Computed values

As3Ga3InP (space group No. 1)
functional: r2SCAN+D3(BJ)-ATM
cell volume V: 185.6 Å³
number of formula units Z: 1

AsNbO4 (space group No. 52)
functional: r2SCAN meta-GGA
volume of the unit cell: 322.7 Å³
number of formula units Z: 4